Task: estimate the DFT-HSE06 result for Bi1 Cl6 In1 [R-3].
Answer: density 4.026 g/cm3, average nearest-neighbor distance ⟨dNN⟩ 2.559 angstrom, lattice constant a 6.539 angstrom, unit-cell edge length c 17.92 angstrom and ⟨d⟩ from the In site to its 6 NNs 2.535 angstrom